Calculations on a (10-11)-oriented surface of SrZrP2 (space group R-3m, No. 166) (terminated by a half-occupied layer of Sr, with P beneath) with r2SCAN yield a γ_surf of 1.0 J m⁻².
Calculations on Sc7Ti2TaN10 (space group C2/m, No. 12) with r2SCAN yield a photon-energy span of the optically clear window above the lowest-lying plasmon mode of 0.12 eV, a width of the hyperbolic energy window of 0.00 eV, a CIELAB chroma of 20, a lightness in CIE L*a*b* colour space of 46, a CIELAB a* of 19 and a b* of -5.
Calculations on CH10Cl3MnNO2 (space group P2_1/c, No. 14) with r2SCAN+U+rVV10 yield a largest spin magnetic moment in an atom-centered sphere of 4.28 μ_B and an energy change from the most favourable altermagnetic order to the most favourable competing order of -0.1 meV per magnetic atom.
Calculations on Ba2FeScO6 (space group Fm-3m, No. 225) with HSE06 yield a high-frequency dielectric constant ε_∞ of 6.32, a refraction index of 2.51, a Δn of 0.000, a sub-gap reflectivity R of 0.186 and an electronic polarizability of 19.6 Å³ per formula unit.
Calculations on Be5Ti (space group P6/mmm, No. 191) (on the lattice of Be5Hf) with PBEsol yield an electronic DOS in a window of about ±0.2 eV centered on the Fermi energy of 0.338 states/eV per atom, an orientationally averaged unscreened plasma frequency of 3.161 eV, an ω_p (basal plane) of 3.138 eV, a c-axis Drude plasma frequency of 3.207 eV, a product of resistivity and electron mean free path, averaged over directions of 18.33 10⁻¹⁶ Ω m² and a ρλ figure of merit for basal-plane transport of 17.71 10⁻¹⁶ Ω m².
With r2SCAN, we obtain for a V_N (q = 0) center in GaAl3N4 (space group Pmn2_1, No. 31) (site 4b at 0.24 0.66 0.38, N-rich) a formation energy of 5.8 eV.
Calculations on AuAsSe (space group Cm, No. 8) with r2SCAN+rVV10 yield a formation energy per atom of -0.1 eV/atom.
Calculations on Al6N5As (space group R3, No. 146) (+1% biaxial strain in the (0001) plane) with SevenNet-l3i5 (machine-learned potential) yield a mean atomic volume of 12 Å^3/atom.